{"compound": "Cs2KCeF6", "space_group": "Fm-3m", "method": "DFT-r2SCAN", "maximum atomic magnetic moment μ_max [μ_B]": 0.93, "saturation magnetisation μ_0M_s [T]": 0.05, "energy of the lowest non-ferromagnetic order relative to the ferromagnetic state [meV per magnetic atom]": 0.0}
{"compound": "tetragonal Cl₆CuNiTl₂", "space_group": "I4/mmm, tetragonal", "method": "r2SCAN+U", "enthalpy of formation [eV atom⁻¹]": -0.98}